formula & space group & system & functional & result \\
\hline
Zn3TeSe2 & Cc & Al on Zn's site, site 4a at 0 0.08 0, in the growth that favours it most & r2SCAN+rVV10 with HSE06 band edges & E$_{form}$ (E$_F$ at midgap) 0.06 eV \\
tetragonal Ca1 Cl6 Ge1 Mg1 & P4$_2$nm & - & r2SCAN+rVV10 & E above hull 54 meV atom⁻¹; atomization energy per atom 3.72 eV/atom; crystal density 2.57 g/cm3 \\
cubic Ag1 Au1 Hf1 Zn1 & F-43m & - & DFT (r2SCAN) & Hf 5d contribution to N(E$_F$) in states per eV per Hf atom 1.08; Ag 4d contribution to N(E$_F$) in states per eV per Ag atom 0.090; Au 5d contribution to N(E$_F$) in states per eV per Au atom 0.066; Zn 3d contribution to N(E$_F$) in states per eV per Zn atom 0.016 \\
Sr6Zn5 & Immm & - & DFT (r2SCAN) & first-neighbor distance r(Sr–Zn) 3.30 Å \\